DFT results

Compound  Space group  Theory  Result
thortveitite (Sc2Si2O7)  C2/m  PBEsol  unit cell volume 253.0 Å³; number of atoms in the cell 22
AlInSSe2  No. 9  r2SCAN+rVV10  volume of the conventional unit cell (20 atoms) 501.2 Å³